Computed values

monoclinic K₂Dy₄Cu₄Se₉ (C2/m) by r2SCAN → distance between the nearest copper and selenium atoms 2.44 Å, distance between the nearest dysprosium and selenium atoms 2.79 Å, distance between the nearest potassium and selenium atoms 3.27 Å
hexagonal TiFeGe (P6̄2m) by r2SCAN+DMFT at 600 K with a fixed double counting → magnetic-ion PDOS normalized to the total DOS at the poorer DMFT gap edge (0 when the gap is absent or determined by a wide band) 0.00 %, DMFT average long-lived local moment per Fe atom 0.92 Bohr magnetons
tetragonal ScHfZr₄Si₄ (P4/m) by r2SCAN → silicon 3p occupation number per atom 3.0, band center ε_3p − E_F of occupied Si states -2.98 eV
Ta2P3 (P-6m2) by optPBE-vdW → lowest zone-center optical phonon frequency (negative if imaginary) 103.1 cm⁻¹
amorphous Mg50Si50 oxide by r2SCAN+rVV10 (remark: a learned potential made the glass; this method failed its lab check; its conductivities tend to be low) → k_AF (T = 100 K) 0.507 W/m-K, k_AF (T = 150 K) 0.734 W/m-K, k_AF (T = 200 K) 0.889 W/m-K, k_AF (T = 250 K) 0.996 W/m-K, k_AF (T = 400 K) 1.17 W/m-K, k_AF (T = 500 K) 1.23 W/m-K
orthorhombic CdCrO₄ (Cmcm), (011) surface, ISPIN = 1 by r2SCAN+rVV10 → surface energy σ 0.59 J m-2
monoclinic KCuPO₄·H₂O (P2₁/c) by r2SCAN+U → Cu quadrupolar coupling constant C_Q (absolute value) 57.1 MHz, maximum copper nuclear quadrupole resonance (NQR) frequency 29.0 MHz, EFG V_zz (P) -3.07 ×10²¹ V/m², EFG asymmetry (P) 0.91
MgHgSn2P4 (I-4), +1.6% uniaxial strain along [001] by HSE06 → calculated direct band gap 1.282 eV, E_strained − E_unstrained 1.115 meV/atom, uniaxial stress (+ tensile, − compressive) 0.906 GPa
trigonal YAcNpO₆ (P3̄1c) by r2SCAN+U → calculated smallest direct band-gap energy E_g,dir 2.87 eV, calculated SOC-corrected band gap 2.56 eV
non-crystalline Si₀.₇₉Ca₀.₂₁O₀.₉₇₁N₀.₅₄₆ by r2SCAN+rVV10 (remark: a learned potential made the glass; this method failed its lab check; its conductivities tend to be low) → k_AF (T = 100 K) 0.441 W/m-K, k_AF (T = 150 K) 0.641 W/m-K, k_AF (T = 200 K) 0.784 W/m-K, k_AF (T = 250 K) 0.887 W/m-K, k_AF (T = 400 K) 1.07 W/m-K, k_AF (T = 500 K) 1.13 W/m-K
monoclinic Ca₂Ir₂In₃Ge (Cm) by r2SCAN → real part of the dielectric function at 633 nm -3.0, ε″(633 nm) 13
chalcopyrite CdSiAs2 (I-42d) by Boltzmann equation in the hybrid HSE06 → κ_C/(κ_P + κ_C) at 300 K (phonon BTE, HSE06) 1.35 %, κ_L anisotropy (max/min) at 300 K from the HSE06 phonon BTE 1.10, lattice thermal conductivity along the least conductive direction at 300 K (BTE, HSE06) 7.93 W/m-K, HSE06 mean relative line width of the phonon modes at 300 K from the Peierls-Boltzmann equation 0.93 %, directionally averaged HSE06 κ_L at 300 K 8.45 W/m-K
β-B₂O₃ (Cmc2₁) by MACE-MPA-0 (machine-learned potential) → formation energy -2.53 eV per atom [measured: B2O3 (phase not stated): formation enthalpy -1263.6 kJ/mol (298 K)]
monoclinic Fe₂Ni₃ (C2/m) by r2SCAN → iron 3d occupation number per atom 6.7, band center ε_3d − E_F of occupied Fe states -3.29 eV, nickel 3d occupation number per atom 8.8, band center ε_3d − E_F of occupied Ni states -2.37 eV
tetragonal LaPtIn₃ (I4mm), (001) in-plane biaxial strain of +2%, no out-of-plane cell relaxation by PBEsol → lowest zone-center optical phonon frequency (negative if imaginary) 23.40 cm⁻¹
tetragonal Ga₂SbAs (I4̄2d), Cr replacing Ga by r2SCAN+rVV10 with HSE06 band edges → zero-phonon energy for hole capture at a centre of charge -1 0.56 eV, Franck–Condon shift for hole capture at charge -1 0.08 eV, luminescence band maximum for radiative capture of a hole by the defect with charge -1 0.49 eV, emission linewidth at 300 K for hole capture by the -1 charge state 0.15 eV
Ta2Pd3S8 (Pbam) by r2SCAN → electron effective mass for density of states calculations 1.7 m₀, 300 K effective density of conduction-band states N_C 5.7e+19 cm^-3, spacing of the two lowest CBs 0.00 eV, effective mass (holes) 1.3 m₀, density of states effective mass of holes 2.3 m₀, effective valence band density of states (300 K) 8.7e+19 cm^-3
stannite Cu₂ZnGeSe₄ (I4̄2m), Ga replacing Ge, substitution level 1/4 by r2SCAN → energy of substitution -1.03 eV
InAl3P3Sb (Pmm2) by PET-MAD-S 1.6 (machine-learned potential) → lowest zone-center optical phonon frequency (negative if imaginary) 64.49 cm⁻¹
monoclinic ScGaO₃ (C2/m) by HSEsol → calculated smallest direct band-gap energy E_g,dir 5.37 eV, ρ_calc 4.69 g/cm^3, formation energy with respect to competing phases 2 meV/atom
monoclinic Y₆InP₂S₃ (C2/m) by r2SCAN → imaginary part of the interband dielectric function at 3 eV 6.8, imaginary part of the interband dielectric function at 5 eV 6.8
Cu(111) on ReB2(11−20) (rhenium diboride structure) by r2SCAN+rVV10 → work of separation (WoS) 4.03 J m-2, W_ad (capped at 2γ_metal) 3.71 J m-2, Young's contact angle 0 °, interlayer distance at the interface 1.87 Å
rhombohedral AlNb₃(PO₄)₆ (R3) by r2SCAN → peak electromechanical coupling k² of the shear thickness mode 0.2 %, largest effective transverse piezoelectric coefficient of a clamped film 0.17 C/m², (e_31,f²/ε)_max 0.31 GPa
triclinic Cu₃TaNbO₈ (P1) by r2SCAN → energy above hull (E_hull) 35 meV/atom, cohesion energy 5.69 eV per atom, ρ_calc 6.57 g/cm^3, spin-orbit-corrected formation energy per atom -1.931 eV per atom